DFT results

compound & symmetry & case & theory & remark & result & observed \\
\hline
tetragonal perovskite ZrSrO3 & - & 6 GPa & DD-r2SCANH & - & computed Eg 6.18 eV & - \\
glassy Ge0.11Si0.05Te0.68Se0.16 & - & - & r2SCAN+rVV10 & a learned potential made the glass; this method failed its lab check; its conductivities tend to be low & κAF(100 K) 0.116 W m⁻¹ K⁻¹; κAF(150 K) 0.120 W m⁻¹ K⁻¹; κAF(200 K) 0.121 W m⁻¹ K⁻¹; κAF(250 K) 0.122 W m⁻¹ K⁻¹; κAF(400 K) 0.123 W m⁻¹ K⁻¹; κAF(500 K) 0.123 W m⁻¹ K⁻¹ & - \\
AmZnLaRaO5 & Fmmm & - & r²SCAN & - & La 5d orbital occupancy per atom 1.2; lanthanum 5d band centre (filled states only, valence band top at zero) -3.71 eV; La 4f orbital occupancy per atom 0.2; lanthanum 4f band centre (filled states only, valence band top at zero) -2.77 eV; Zn 3d orbital occupancy per atom 9.9; zinc 3d band centre (filled states only, valence band top at zero) -6.39 eV & - \\
cubic GaN(100)/BaAgP(10-10) interface & - & - & r2SCAN+rVV10 & - & ideal work of separation 2.73 J/m^2; shortest interatomic distance across the interface 1.72 Å; interface dipole Δ 3.49 eV & - \\
WKCsO2F4 & Cm & - & GGA-PBEsol & - & ε(0) 10.7 & - \\
cubic perovskite ZrBaO3 & - & Cr on the Zr site, x_Cr = 12.5% & B1WC & - & computed largest energy gap near the Fermi level 2.487 eV; computed HOMO-LUMO gap 0.000 eV; net magnetic moment of the simulation cell (spin only) 2 μ_B; maximum atom-resolved spin moment 2.129 μ_B & undoped ZrBaO3 (cubic perovskite, Pm-3m): band gap = 5.3 eV \\
In2PtSr5 & Pbam & - & r²SCAN & - & Pt 5d orbital occupancy per atom 9.6; occupied Pt 5d band center relative to the Fermi level -3.01 eV; In 5s orbital occupancy per atom 1.7; occupied In 5s band center relative to the Fermi level -5.11 eV; In 5p orbital occupancy per atom 3.2; occupied In 5p band center relative to the Fermi level -0.93 eV & - \\
FeBaF4 & Cmc2_1 & - & r2SCAN+rVV10 & - & Fe spin moment 3.36 μ_B & ordered moment = 4.1 μB (for Fe, 4.2 K) \\
Ir8BaP4 & I4/m & - & r²SCAN & - & E_f -0.58 eV/atom & - \\
KInS2 & R-3m & - & r2SCAN+rVV10 & - & incompressibility 53 GPa & - \\
USb & R-3m & - & r2SCAN+rVV10 & metallic, and in good metals electrons carry most of the heat & K/G 1.83; speed of sound (longitudinal) 3.35 km s⁻¹; shear-wave speed cs 1.89 km s⁻¹; mean sound speed 2.10 km s⁻¹; ΘD 199 K; amorphous limit of the lattice thermal conductivity 0.40 W m⁻¹ K⁻¹ & - \\
V2PaTl3Te6 & C2/m & - & r2SCAN+rVV10 & - & net magnetic moment μ 0.50 μB per atom & - \\